DFT results

Within r2SCAN, KSr4P2I3 in No. 166 is found to have a unit-cell volume (hexagonal axes) of 1087 Å³, a number of atoms in the cell of 30 and a volume per atom of 36.24 Å³.